| compound | symmetry | functional | free path beyond which half of the heat is carried at 300 K by the Boltzmann equation in r2SCAN [nm] | share of the heat-carrying phonons' scattering that is by four-phonon collisions at 300 K by the Boltzmann equation in r2SCAN [%] |
|---|---|---|---|---|
| NiGeS | Pbca | r²SCAN+rVV10 | 82.1 | 3.0 |